TcUC2 (Pnma) by r2SCAN -> volume of the conventional unit cell (Z = 4) 197.1 Å³
BaNb3O7 (I-4m2) by r2SCAN -> volume of the conventional unit cell 275.7 Å³, number of atoms in the cell 22
Nb5Ta (Cmmm) by r2SCAN -> volume of the conventional unit cell (Z = 2) 216.3 Å³
InBi2KO6 (R3) by r2SCAN -> volume of the conventional unit cell (hexagonal axes) 438.9 Å³, number of atoms in the cell 30
B11 TiAu (P4/nmm) by PET-OMat-S (machine-learned potential) -> volume of the conventional unit cell 68.50 Å³, number of formula units Z 2
SnPbTe2 (Pmm2) by PET-OMat-S (machine-learned potential) -> volume of the conventional unit cell 413.5 Å³, number of atoms in the cell 12
GaAl3Ag6Sr2 (P-6m2) by HSE06 -> volume of the conventional unit cell 252.6 Å³, number of formula units Z 1
BaLiB3S6 (Cc) by PET-OMAD-S (machine-learned potential) -> volume of the conventional unit cell 958.7 Å³, number of formula units Z 4
Pb2CdSnTe4 (P-1) by PBEsol -> volume of the conventional unit cell 499.7 Å³, number of formula units Z 2
GaZr2Hf2Si (C2) by HSE06 -> volume of the conventional unit cell (Z = 2) 235.1 Å³
Ru5Pt (Pmmm) by PET-OMat-S (machine-learned potential) -> volume of the conventional unit cell (Z = 1) 84.53 Å³, volume per atom 14.09 Å³
NiAgCo6 (P-6m2) by r2SCAN -> volume of the conventional unit cell 92.25 Å³, number of atoms in the cell 8
NbRuCa2O6 (I4/m) by revPBE -> volume of the conventional unit cell 246.7 Å³, number of formula units Z 2, volume per atom 12.34 Å³
CdSiN2 (I-42d) by r2SCAN -> volume of the conventional unit cell 188.2 Å³, number of formula units Z 4
InRbTe2 (I4/mcm) by r2SCAN -> volume of the conventional unit cell (Z = 4) 598.4 Å³
HfRuP (Pnma) by r2SCAN -> volume of the conventional unit cell (12 atoms) 178.7 Å³